Computed values

[MACE-MPA-0 (machine-learned potential)] HfZrN₂ [#187]: cell volume V (4 atoms) = 47.83 Å³
[PBE+D4] RbNaF₂ [#166]: cell volume V (hexagonal axes) = 214.7 Å³, number of atoms in the cell = 12, volume per atom = 17.89 Å³
[r²SCAN+rVV10] ZrNiGe [Pnma]: cell volume V = 184.8 Å³, number of atoms in the cell = 12
[SevenNet-l3i5 (machine-learned potential)] Ba₂TbSbO₆ [#225]: cell volume V (40 atoms) = 623.7 Å³
[DFT (PBEsol)] strontium metaniobate (SrNb₂O₆) [#12]: cell volume V (18 atoms) = 261.9 Å³
[MS2] alpha-germanium selenide [#62]: cell volume V = 181.3 Å³, number of formula units Z = 4, volume per atom = 22.66 Å³
[r2SCAN meta-GGA] SnB₄S₇ [#31]: cell volume V (24 atoms) = 391.2 Å³
[vdW-DF3-opt2] GeSH₂ [#8]: cell volume V = 152.8 Å³, number of formula units Z = 2, volume per atom = 19.10 Å³
[r²SCANh] LuBi₃O₆ [#148]: cell volume V (hexagonal axes, Z = 6) = 1016 Å³
[PET-MAD-S 1.6 (machine-learned potential)] Pd₅GaSe [#123]: cell volume V = 111.0 Å³, number of atoms in the cell = 7
[PBE+U] NaSrMnF₆ [#15]: cell volume V = 561.2 Å³, number of formula units Z = 4
[r2SCAN meta-GGA] FeGa [#166]: cell volume V (hexagonal axes) = 1036 Å³, number of formula units Z = 39
[optB88-vdW] wurtzite gallium nitride [#186]: cell volume V (Z = 2) = 47.47 Å³
[DFT (PBEsol)] vanadium monotelluride (VTe) [#63]: cell volume V (Z = 4) = 165.2 Å³
[r2SCAN meta-GGA] ZrTi2B6 [P6/mmm]: cell volume V = 82.44 Å³, number of formula units Z = 1
[vdW-DF2] Au3SF2 [Immm]: cell volume V = 228.3 Å³, number of formula units Z = 2
[DFT (PBE)] rock-salt RbCl [Fm-3m]: cell volume V (Z = 4) = 300.6 Å³
[HSE06 hybrid DFT] Cu₂SiO₃ [#36]: cell volume V = 303.6 Å³, number of atoms in the cell = 24
[optB88-vdW] Cs₄TeSeS₄ [#8]: cell volume V = 721.6 Å³, number of formula units Z = 2
[r2SCAN meta-GGA] Ir₃NiSi₂ [#122]: cell volume V (24 atoms) = 341.8 Å³
[SevenNet-l3i5 (machine-learned potential)] LaRu₂FeO₆ [#146]: cell volume V (hexagonal axes) = 357.6 Å³, number of atoms in the cell = 30
[r2SCAN meta-GGA] ScAl4C4 [P-3m1]: cell volume V (Z = 2) = 211.1 Å³
[SevenNet-l3i5 (machine-learned potential)] Ca₂SnTeO₆ [#12]: cell volume V (20 atoms) = 274.6 Å³, volume per atom = 13.73 Å³
[HSE06 hybrid DFT] Pb₈Sn₂S₈TeSe [#38]: cell volume V = 1121 Å³, number of atoms in the cell = 40, volume per atom = 28.02 Å³
[r²SCAN+rVV10] BaAl₂ [#227]: cell volume V (24 atoms) = 607.7 Å³
[rev-vdW-DF2] Ag₂GeS₃ [#36]: cell volume V (24 atoms) = 537.8 Å³, volume per atom = 22.41 Å³
[r²SCAN+U] PbNiV₂O₈ [#12]: cell volume V (Z = 2) = 310.8 Å³
[DFT (PBE)] Ge₃Si [#186]: cell volume V = 183.5 Å³, number of formula units Z = 2
[r2SCAN meta-GGA] DyIr₂Si₂ [#129]: cell volume V = 165.1 Å³, number of atoms in the cell = 10, volume per atom = 16.51 Å³
[r2SCAN meta-GGA] CaCrO3 [Pnma]: cell volume V = 208.8 Å³, number of atoms in the cell = 20
[r2SCAN meta-GGA] TlEr₂Cu₃S₅ [#63]: cell volume V = 872.5 Å³, number of formula units Z = 4
[DFT (PBEsol)] Mo₅Ge₃ [#193]: cell volume V (Z = 2) = 239.7 Å³, volume per atom = 14.98 Å³